Computed values

Calculations on La2GeB2O8 (space group Pbcn, no. 60) with r²SCAN yield a hole mass along the b-axis of 1.7 mₑ, a hole mass parallel to the c-axis of 5.8 mₑ and an a-axis hole mass mh,a of 14 mₑ. Calculations on ordered Rb1.5Na0.5AuP (space group Pm, no. 6) with r²SCAN+rVV10 yield a hole mass along the b-axis of 1.9 mₑ, a hole effective mass at 15° from [101] of 2.5 mₑ and a hole effective mass at 16° from [10−1] of 5.5 mₑ. Calculations on Ca2TeBr2 (space group P-3m1, no. 164) with r²SCAN+rVV10 yield an in-plane (ab) hole effective mass of 0.73 mₑ. Calculations on NaTl3Se2O8 (space group P-3m1, no. 164) with r²SCAN yield an in-plane (ab) hole effective mass of 2.0 mₑ and a hole mass parallel to the c-axis of 1.0 mₑ. With r²SCAN+rVV10, we obtain for ZrS2Br12 (space group R-3m) an in-plane (ab) hole effective mass of 2.8 mₑ and a hole mass parallel to the c-axis of 3.7 mₑ. With r²SCAN, we obtain for Sc3Na3GeO8 (space group R-3m, no. 166) an in-plane (ab) hole effective mass of 2.9 mₑ and a hole mass parallel to the c-axis of 4.8 mₑ. With r²SCAN+rVV10, we obtain for MoO2(OH)2·H2O (space group Pc, no. 7) a m* of holes at 2° from the c-axis of 2.2 mₑ, a hole mass along the b-axis of 11 mₑ and an effective mass of holes at 2° to the bc-plane normal of 16 mₑ. Calculations on C13H11N (space group P2_1, no. 4) with r²SCAN+rVV10 yield an effective mass of holes at 5° to the bc-plane normal of 9.3 mₑ, a hole mass along the b-axis of 11 mₑ and a m* of holes at 5° from the c-axis of 16 mₑ. Calculations on CuYCaS3 (space group Pnma, no. 62) with r²SCAN yield a hole mass along the b-axis of 0.48 mₑ, a hole mass parallel to the c-axis of 9.6 mₑ and an a-axis hole mass mh,a of 15 mₑ. With r²SCAN+rVV10, we obtain for SnHgNa2Cl6 (space group R3, no. 146) an in-plane (ab) hole effective mass of 2.1 mₑ and a hole mass parallel to the c-axis of 1.2 mₑ. With r²SCAN+rVV10, we obtain for SnKRbBr4 (space group I4mm, no. 107) an in-plane (ab) hole effective mass of 0.10 mₑ. Calculations on RuSnAcO6 (space group P-31c, no. 163) with r²SCAN yield an in-plane (ab) hole effective mass of 3.4 mₑ and a hole mass parallel to the c-axis of 3.3 mₑ.